Crystal & Space group & Functional & Imaginary part of the interband dielectric function at 0.5 eV & Imaginary part of the interband dielectric function at 0.75 eV & Imaginary part of the interband dielectric function at 1 eV & Imaginary part of the interband dielectric function at 1.25 eV & Imaginary part of the interband dielectric function at 1.5 eV & Imaginary part of the interband dielectric function at 2 eV \\
\hline
La2Au3Al4Sn & P-4m2 & r2SCAN & 57 & 32 & 26 & 18 & 17 & 20 \\